First-principles data

Task: estimate the DFT-HSE06 result for Ba₄PtP (barium platinum phosphide) [P2/m].
Answer: conventional cell volume (6 atoms) 293.1 Å³ and volume per atom 48.85 Å³

Task: estimate the PET-OMAD-S (machine-learned potential) result for Ir₂P (iridium phosphide) [Fm3̄m].
Answer: volume of the unit cell (Z = 4) 169.6 Å³

Task: estimate the HSEsol result for Sr₃SbBr₃ [R3̄c].
Answer: unit cell volume (hexagonal axes, 42 atoms) 1403 Å³ and volume per atom 33.41 Å³

Task: estimate the DFT-PBEsol result for HgPb₂STe₂ [P3̄m1].
Answer: volume of the unit cell (6 atoms) 171.7 Å³ and volume per atom 28.62 Å³

Q: What does DFT-PBE give for Mg₃Be₃Zn₂S₈ (magnesium beryllium zinc sulfide) [C2/m]?
A: The volume of the unit cell (Z = 2) is 560.4 Å³ and the volume per atom is 17.51 Å³.

Task: estimate the PET-OMAD-S (machine-learned potential) result for YInGaAlN4 [Cm].
Answer: conventional cell volume 219.6 Å³ and number of formula units Z 2

Task: estimate the DFT-PBE result for Li₂O (lithium oxide) [Fm3̄m].
Answer: cell volume (12 atoms) 99.37 Å³ and volume per atom 8.281 Å³

Q: What does DFT-r2SCAN give for CaY₂S₄ (calcium yttrium sulfide) [Pnma]?
A: The unit-cell volume (Z = 4) is 664.7 Å³.

Q: What does DFT-PBEsol give for GaAs2 [Pa-3]?
A: The cell volume V is 240.9 Å³, the number of atoms in the cell is 12 and the volume per atom is 20.07 Å³.

Q: What does DFT-r2SCAN give for intermetallic ScCo₂In [Fm3̄m]?
A: The volume of the conventional unit cell is 232.9 Å³ and the number of atoms in the cell is 16.

Task: estimate the DFT-HSE06 result for argyrodite Li₆PO₅Br.
Answer: cell volume (52 atoms) 566.6 Å³

Task: estimate the PET-MAD-S 1.6 (machine-learned potential) result for Sn5Si [P-3m1].
Answer: cell volume 392.8 Å³ and number of formula units Z 2

Q: What does DFT-PBEsol give for MgZnSe₂ (magnesium zinc selenide) [R3̄m]?
A: The volume of the unit cell (hexagonal axes) is 231.6 Å³, the number of formula units Z is 3 and the volume per atom is 19.30 Å³.

Task: estimate the DFT-r2SCAN result for NdB₄ (neodymium boride) [P4/mbm].
Answer: volume of the unit cell 216.0 Å³ and number of formula units Z 4

Q: What does rev-vdW-DF2 give for Na₂AsGeH [P2₁/m]?
A: The volume of the unit cell (Z = 2) is 202.7 Å³.

Q: What does DFT-r2SCAN give for BeAl₂S₄ (beryllium aluminum sulfide) [Fd3̄m]?
A: The conventional cell volume (Z = 8) is 921.2 Å³ and the volume per atom is 16.45 Å³.

Q: What does PBE+D3(BJ) give for PtSeTe [P3m1]?
A: The volume of the conventional unit cell (3 atoms) is 65.44 Å³.

Task: estimate the DFT-r2SCAN result for intermetallic Ti₂TaMo₃Ru [Pnma].
Answer: volume of the conventional unit cell (28 atoms) 437.4 Å³ and volume per atom 15.62 Å³

Task: estimate the DFT-r2SCAN result for AuGaSiO5 [Pnma].
Answer: unit cell volume 439.0 Å³ and number of formula units Z 4

Q: What does r2SCAN+U+rVV10 give for CrLi₂Si₄O₁₀ [P1̄]?
A: The cell volume V is 214.4 Å³, the number of atoms in the cell is 17 and the volume per atom is 12.61 Å³.

Task: estimate the DFT-r2SCAN result for NaOsCa₂O₆ (sodium osmium calcium oxide) [Fm3̄m].
Answer: volume of the conventional unit cell (Z = 4) 499.2 Å³

Task: estimate the PET-OMat-S (machine-learned potential) result for intermetallic Ru₂PtPd₂Ni₃ [Pmm2].
Answer: unit-cell volume 106.8 Å³ and number of atoms in the cell 8

Task: estimate the DFT (LDA) result for NiAg7 [Fm-3m].
Answer: cell volume V (Z = 4) 489.4 Å³

Q: What does DFT-r2SCAN give for intermetallic RhPd₂In₃ [P4/mmm]?
A: The unit cell volume is 102.7 Å³ and the number of atoms in the cell is 6.

Task: estimate the DFT-r2SCAN result for Co₃Ge (cobalt germanide) [Cmcm].
Answer: volume of the unit cell 180.6 Å³ and number of atoms in the cell 16

Task: estimate the AM05 result for macedonite (TiPbO₃).
Answer: conventional cell volume 63.24 Å³, number of atoms in the cell 5 and volume per atom 12.65 Å³

Task: estimate the DFT-PBEsol result for CoCu₂Ba₂O₂Se₂ [I4/mmm].
Answer: unit cell volume 315.4 Å³ and number of formula units Z 2

Task: estimate the PET-OMat-S (machine-learned potential) result for WMoAsP [Pmm2].
Answer: conventional cell volume 247.2 Å³ and number of atoms in the cell 16

Task: estimate the HSE12s result for Ir₄Cd₃Si (iridium cadmium silicide) [Fmmm].
Answer: volume of the unit cell 492.9 Å³, number of atoms in the cell 32 and volume per atom 15.40 Å³

Q: What does DFT-PBE give for Ti2NbTa2Si5 [R3m]?
A: The unit cell volume (hexagonal axes) is 505.0 Å³ and the number of formula units Z is 3.

Q: What does PET-OMat-S (machine-learned potential) give for intermetallic FeRhPtAl [Pmmm]?
A: The cell volume V is 56.02 Å³ and the number of atoms in the cell is 4.

Q: What does DFT-r2SCAN give for intermetallic TaV₃Au₈ [Immm]?
A: The conventional cell volume is 407.9 Å³ and the number of formula units Z is 2.